Computed values

Pb3ZrTiRuO9 [Amm2, orthorhombic]
functional: DFT (PBEsol)
unit cell volume (Z = 2): 387.0 Å³